DFT results

At the r2SCAN+rVV10 level, amorphous 31.6La2O3-57.9HfO2-10.5ZrO2 (mol%) (remark: a learned potential made the glass; this method failed its lab check; its conductivities tend to be low) shows an Allen–Feldman thermal conductivity κAF at T = 600 K of 0.868 W m-1 K-1.

At the r2SCAN+rVV10 level, a-Ge20P10Te18Se52 (remark: a learned potential made the glass; this method failed its lab check; its conductivities tend to be low) shows an Allen–Feldman thermal conductivity κAF at T = 600 K of 0.132 W m-1 K-1.

According to r2SCAN+rVV10, amorphous Si46Al31Mg23 oxide (remark: a learned potential made the glass; this method failed its lab check; its conductivities tend to be low) has an Allen–Feldman thermal conductivity κAF at T = 100 K of 0.484 W m-1 K-1, an Allen–Feldman thermal conductivity κAF at T = 150 K of 0.707 W m-1 K-1, an Allen–Feldman thermal conductivity κAF at T = 200 K of 0.865 W m-1 K-1, an Allen–Feldman thermal conductivity κAF at T = 250 K of 0.978 W m-1 K-1, an Allen–Feldman thermal conductivity κAF at T = 400 K of 1.17 W m-1 K-1 and an Allen–Feldman thermal conductivity κAF at T = 500 K of 1.23 W m-1 K-1.

According to r2SCAN+rVV10, amorphous Ta40Ba31Ti17Ge12 oxide (remark: a learned potential made the glass; this method failed its lab check; its conductivities tend to be low) has an Allen–Feldman thermal conductivity κAF at T = 600 K of 0.646 W m-1 K-1.

According to r2SCAN+rVV10, a-Sb22S78 (remark: a learned potential made the glass; this method failed its lab check; its conductivities tend to be low) has an Allen–Feldman thermal conductivity κAF at T = 100 K of 0.145 W m-1 K-1, an Allen–Feldman thermal conductivity κAF at T = 150 K of 0.158 W m-1 K-1, an Allen–Feldman thermal conductivity κAF at T = 200 K of 0.164 W m-1 K-1, an Allen–Feldman thermal conductivity κAF at T = 250 K of 0.167 W m-1 K-1, an Allen–Feldman thermal conductivity κAF at T = 400 K of 0.171 W m-1 K-1 and an Allen–Feldman thermal conductivity κAF at T = 500 K of 0.172 W m-1 K-1.

At the r2SCAN+rVV10 level, a-Ge20Sb5Te27S48 (remark: a learned potential made the glass; this method failed its lab check; its conductivities tend to be low) shows an Allen–Feldman thermal conductivity κAF at T = 100 K of 0.122 W m-1 K-1, an Allen–Feldman thermal conductivity κAF at T = 150 K of 0.131 W m-1 K-1, an Allen–Feldman thermal conductivity κAF at T = 200 K of 0.136 W m-1 K-1, an Allen–Feldman thermal conductivity κAF at T = 250 K of 0.139 W m-1 K-1, an Allen–Feldman thermal conductivity κAF at T = 400 K of 0.142 W m-1 K-1 and an Allen–Feldman thermal conductivity κAF at T = 500 K of 0.143 W m-1 K-1.

At the r2SCAN+rVV10 level, amorphous Sn64In36 oxide (remark: a learned potential made the glass; this method failed its lab check; its conductivities tend to be low) shows an Allen–Feldman thermal conductivity κAF at T = 100 K of 0.425 W m-1 K-1, an Allen–Feldman thermal conductivity κAF at T = 150 K of 0.565 W m-1 K-1, an Allen–Feldman thermal conductivity κAF at T = 200 K of 0.664 W m-1 K-1, an Allen–Feldman thermal conductivity κAF at T = 250 K of 0.733 W m-1 K-1, an Allen–Feldman thermal conductivity κAF at T = 400 K of 0.841 W m-1 K-1 and an Allen–Feldman thermal conductivity κAF at T = 500 K of 0.874 W m-1 K-1.

According to r2SCAN+rVV10, amorphous Ge36Se32Te32 (remark: a learned potential made the glass; this method failed its lab check; its conductivities tend to be low) has an Allen–Feldman thermal conductivity κAF at T = 100 K of 0.130 W m-1 K-1, an Allen–Feldman thermal conductivity κAF at T = 150 K of 0.137 W m-1 K-1, an Allen–Feldman thermal conductivity κAF at T = 200 K of 0.139 W m-1 K-1, an Allen–Feldman thermal conductivity κAF at T = 250 K of 0.141 W m-1 K-1, an Allen–Feldman thermal conductivity κAF at T = 400 K of 0.142 W m-1 K-1 and an Allen–Feldman thermal conductivity κAF at T = 500 K of 0.143 W m-1 K-1.

At the r2SCAN+rVV10 level, a-Si64N9H27 (ρ = 2.093 g/cm³) (remark: a learned potential made the glass; this method failed its lab check; its conductivities tend to be low) shows an Allen–Feldman thermal conductivity κAF at T = 600 K of 0.612 W m-1 K-1.

At the r2SCAN+rVV10 level, amorphous 74.2HfO2-13.8Ta2O5-11.9Al2O3 (mol%) (remark: a learned potential made the glass; this method failed its lab check; its conductivities tend to be low) shows an Allen–Feldman thermal conductivity κAF at T = 100 K of 0.378 W m-1 K-1, an Allen–Feldman thermal conductivity κAF at T = 150 K of 0.532 W m-1 K-1, an Allen–Feldman thermal conductivity κAF at T = 200 K of 0.654 W m-1 K-1, an Allen–Feldman thermal conductivity κAF at T = 250 K of 0.746 W m-1 K-1, an Allen–Feldman thermal conductivity κAF at T = 400 K of 0.901 W m-1 K-1 and an Allen–Feldman thermal conductivity κAF at T = 500 K of 0.950 W m-1 K-1.

At the r2SCAN+rVV10 level, amorphous Al52Ca35Si13 oxide (remark: a learned potential made the glass; this method failed its lab check; its conductivities tend to be low) shows an Allen–Feldman thermal conductivity κAF at T = 600 K of 1.22 W m-1 K-1.

At the r2SCAN+rVV10 level, amorphous 34.2Nb2O5-65.8TiO2 (mol%) (remark: a learned potential made the glass; this method failed its lab check; its conductivities tend to be low) shows an Allen–Feldman thermal conductivity κAF at T = 100 K of 0.461 W m-1 K-1, an Allen–Feldman thermal conductivity κAF at T = 150 K of 0.653 W m-1 K-1, an Allen–Feldman thermal conductivity κAF at T = 200 K of 0.790 W m-1 K-1, an Allen–Feldman thermal conductivity κAF at T = 250 K of 0.889 W m-1 K-1, an Allen–Feldman thermal conductivity κAF at T = 400 K of 1.05 W m-1 K-1 and an Allen–Feldman thermal conductivity κAF at T = 500 K of 1.11 W m-1 K-1.

According to r2SCAN+rVV10, amorphous Al61Si25B14 oxide (remark: a learned potential made the glass; this method failed its lab check; its conductivities tend to be low) has an Allen–Feldman thermal conductivity κAF at T = 100 K of 0.461 W m-1 K-1, an Allen–Feldman thermal conductivity κAF at T = 150 K of 0.688 W m-1 K-1, an Allen–Feldman thermal conductivity κAF at T = 200 K of 0.855 W m-1 K-1, an Allen–Feldman thermal conductivity κAF at T = 250 K of 0.978 W m-1 K-1, an Allen–Feldman thermal conductivity κAF at T = 400 K of 1.19 W m-1 K-1 and an Allen–Feldman thermal conductivity κAF at T = 500 K of 1.26 W m-1 K-1.

At the r2SCAN+rVV10 level, amorphous 68.1Al2O3·27.6HfO2·4.3Ta2O5 (remark: a learned potential made the glass; this method failed its lab check; its conductivities tend to be low) shows an Allen–Feldman thermal conductivity κAF at T = 600 K of 1.44 W m-1 K-1.

According to r2SCAN+rVV10, amorphous 42.5Al2O3-33.3SiO2-12.5Y2O3-11.7La2O3 (mol%) (remark: a learned potential made the glass; this method failed its lab check; its conductivities tend to be low) has an Allen–Feldman thermal conductivity κAF at T = 600 K of 1.08 W m-1 K-1.

According to r2SCAN+rVV10, a-Ge28Si20Te30Se22 (remark: a learned potential made the glass; this method failed its lab check; its conductivities tend to be low) has an Allen–Feldman thermal conductivity κAF at T = 600 K of 0.156 W m-1 K-1.

At the r2SCAN+rVV10 level, amorphous 94.2TiO2·5.8Nb2O5 (remark: a learned potential made the glass; this method failed its lab check; its conductivities tend to be low) shows an Allen–Feldman thermal conductivity κAF at T = 600 K of 1.35 W m-1 K-1.

According to r2SCAN+rVV10, a-Ga9Se91 (remark: a learned potential made the glass; this method failed its lab check; its conductivities tend to be low) has an Allen–Feldman thermal conductivity κAF at T = 100 K of 0.128 W m-1 K-1, an Allen–Feldman thermal conductivity κAF at T = 150 K of 0.134 W m-1 K-1, an Allen–Feldman thermal conductivity κAF at T = 200 K of 0.137 W m-1 K-1, an Allen–Feldman thermal conductivity κAF at T = 250 K of 0.138 W m-1 K-1, an Allen–Feldman thermal conductivity κAF at T = 400 K of 0.140 W m-1 K-1 and an Allen–Feldman thermal conductivity κAF at T = 500 K of 0.140 W m-1 K-1.

At the r2SCAN+rVV10 level, amorphous 77SiO2·23TiO2 (remark: a learned potential made the glass; this method failed its lab check; its conductivities tend to be low) shows an Allen–Feldman thermal conductivity κAF at T = 600 K of 1.04 W m-1 K-1.

At the r2SCAN+rVV10 level, a-Si0.89Ca0.11O0.598N0.861 (remark: a learned potential made the glass; this method failed its lab check; its conductivities tend to be low) shows an Allen–Feldman thermal conductivity κAF at T = 100 K of 0.441 W m-1 K-1, an Allen–Feldman thermal conductivity κAF at T = 150 K of 0.686 W m-1 K-1, an Allen–Feldman thermal conductivity κAF at T = 200 K of 0.870 W m-1 K-1, an Allen–Feldman thermal conductivity κAF at T = 250 K of 1.01 W m-1 K-1, an Allen–Feldman thermal conductivity κAF at T = 400 K of 1.25 W m-1 K-1 and an Allen–Feldman thermal conductivity κAF at T = 500 K of 1.34 W m-1 K-1.

At the r2SCAN+rVV10 level, amorphous 83.7TiO2-12.2Ta2O5-4.1Lu2O3 (mol%) (remark: a learned potential made the glass; this method failed its lab check; its conductivities tend to be low) shows an Allen–Feldman thermal conductivity κAF at T = 100 K of 0.435 W m-1 K-1, an Allen–Feldman thermal conductivity κAF at T = 150 K of 0.637 W m-1 K-1, an Allen–Feldman thermal conductivity κAF at T = 200 K of 0.787 W m-1 K-1, an Allen–Feldman thermal conductivity κAF at T = 250 K of 0.895 W m-1 K-1, an Allen–Feldman thermal conductivity κAF at T = 400 K of 1.07 W m-1 K-1 and an Allen–Feldman thermal conductivity κAF at T = 500 K of 1.13 W m-1 K-1.

At the r2SCAN+rVV10 level, a-Ge18Te66Se16 (remark: a learned potential made the glass; this method failed its lab check; its conductivities tend to be low) shows an Allen–Feldman thermal conductivity κAF at T = 100 K of 0.117 W m-1 K-1, an Allen–Feldman thermal conductivity κAF at T = 150 K of 0.120 W m-1 K-1, an Allen–Feldman thermal conductivity κAF at T = 200 K of 0.122 W m-1 K-1, an Allen–Feldman thermal conductivity κAF at T = 250 K of 0.123 W m-1 K-1, an Allen–Feldman thermal conductivity κAF at T = 400 K of 0.123 W m-1 K-1 and an Allen–Feldman thermal conductivity κAF at T = 500 K of 0.124 W m-1 K-1.

According to r2SCAN+rVV10, amorphous 77TiO2·23HfO2 (remark: a learned potential made the glass; this method failed its lab check; its conductivities tend to be low) has an Allen–Feldman thermal conductivity κAF at T = 100 K of 0.451 W m-1 K-1, an Allen–Feldman thermal conductivity κAF at T = 150 K of 0.675 W m-1 K-1, an Allen–Feldman thermal conductivity κAF at T = 200 K of 0.844 W m-1 K-1, an Allen–Feldman thermal conductivity κAF at T = 250 K of 0.968 W m-1 K-1, an Allen–Feldman thermal conductivity κAF at T = 400 K of 1.17 W m-1 K-1 and an Allen–Feldman thermal conductivity κAF at T = 500 K of 1.24 W m-1 K-1.

At the r2SCAN+rVV10 level, a-Si20As44Se36 (remark: a learned potential made the glass; this method failed its lab check; its conductivities tend to be low) shows an Allen–Feldman thermal conductivity κAF at T = 600 K of 0.147 W m-1 K-1.

At the r2SCAN+rVV10 level, amorphous In54Zn34Si6Sn6 oxide (remark: a learned potential made the glass; this method failed its lab check; its conductivities tend to be low) shows an Allen–Feldman thermal conductivity κAF at T = 600 K of 0.829 W m-1 K-1.

At the r2SCAN+rVV10 level, amorphous 29.7Ga2O3·26.6In2O3·43.8ZnO (remark: a learned potential made the glass; this method failed its lab check; its conductivities tend to be low) shows an Allen–Feldman thermal conductivity κAF at T = 100 K of 0.442 W m-1 K-1, an Allen–Feldman thermal conductivity κAF at T = 150 K of 0.567 W m-1 K-1, an Allen–Feldman thermal conductivity κAF at T = 200 K of 0.649 W m-1 K-1, an Allen–Feldman thermal conductivity κAF at T = 250 K of 0.706 W m-1 K-1, an Allen–Feldman thermal conductivity κAF at T = 400 K of 0.792 W m-1 K-1 and an Allen–Feldman thermal conductivity κAF at T = 500 K of 0.818 W m-1 K-1.

According to r2SCAN+rVV10, amorphous Si23As17Te60 (remark: a learned potential made the glass; this method failed its lab check; its conductivities tend to be low) has an Allen–Feldman thermal conductivity κAF at T = 600 K of 0.118 W m-1 K-1.

At the r2SCAN+rVV10 level, a-In18Sb6Se76 (remark: a learned potential made the glass; this method failed its lab check; its conductivities tend to be low) shows an Allen–Feldman thermal conductivity κAF at T = 100 K of 0.153 W m-1 K-1, an Allen–Feldman thermal conductivity κAF at T = 150 K of 0.162 W m-1 K-1, an Allen–Feldman thermal conductivity κAF at T = 200 K of 0.166 W m-1 K-1, an Allen–Feldman thermal conductivity κAF at T = 250 K of 0.168 W m-1 K-1, an Allen–Feldman thermal conductivity κAF at T = 400 K of 0.170 W m-1 K-1 and an Allen–Feldman thermal conductivity κAF at T = 500 K of 0.171 W m-1 K-1.

According to r2SCAN+rVV10, a-Ge37Sb5Se58 (remark: a learned potential made the glass; this method failed its lab check; its conductivities tend to be low) has an Allen–Feldman thermal conductivity κAF at T = 100 K of 0.150 W m-1 K-1, an Allen–Feldman thermal conductivity κAF at T = 150 K of 0.160 W m-1 K-1, an Allen–Feldman thermal conductivity κAF at T = 200 K of 0.165 W m-1 K-1, an Allen–Feldman thermal conductivity κAF at T = 250 K of 0.167 W m-1 K-1, an Allen–Feldman thermal conductivity κAF at T = 400 K of 0.169 W m-1 K-1 and an Allen–Feldman thermal conductivity κAF at T = 500 K of 0.170 W m-1 K-1.

According to r2SCAN+rVV10, amorphous As42Te58 (remark: a learned potential made the glass; this method failed its lab check; its conductivities tend to be low) has an Allen–Feldman thermal conductivity κAF at T = 600 K of 0.133 W m-1 K-1.

At the r2SCAN+rVV10 level, amorphous 71.6HfO2-17.9ZrO2-5.3Al2O3-5.3SiO2 (mol%) (remark: a learned potential made the glass; this method failed its lab check; its conductivities tend to be low) shows an Allen–Feldman thermal conductivity κAF at T = 100 K of 0.407 W m-1 K-1, an Allen–Feldman thermal conductivity κAF at T = 150 K of 0.577 W m-1 K-1, an Allen–Feldman thermal conductivity κAF at T = 200 K of 0.708 W m-1 K-1, an Allen–Feldman thermal conductivity κAF at T = 250 K of 0.804 W m-1 K-1, an Allen–Feldman thermal conductivity κAF at T = 400 K of 0.961 W m-1 K-1 and an Allen–Feldman thermal conductivity κAF at T = 500 K of 1.01 W m-1 K-1.

At the r2SCAN+rVV10 level, amorphous 49.3La2O3-28.4SiO2-22.4ZrO2 (mol%) (remark: a learned potential made the glass; this method failed its lab check; its conductivities tend to be low) shows an Allen–Feldman thermal conductivity κAF at T = 600 K of 0.767 W m-1 K-1.